First-principles data

pyrochlore O7Ti2Y2 (space group #227) was studied in HSE, where its highest Γ phonon frequency (with NAC) equals 801 cm⁻¹. O4WZn (space group #13) was studied in revPBE+D3, where its highest Γ phonon frequency (with NAC) equals 876 cm⁻¹. Within r2SCAN+U, strontium hexaferrite (Fe12O19Sr) (remark: with HSE06's ε∞) is found to have a highest Γ phonon frequency (with NAC) of 730 cm⁻¹. Within HSE, spinel Mn2O4Zn is found to have a highest Γ phonon frequency (with NAC) of 741 cm⁻¹. sulvanite Cu3S4V was studied in GGA-PBE, where its highest Γ phonon frequency (with NAC) equals 443 cm⁻¹.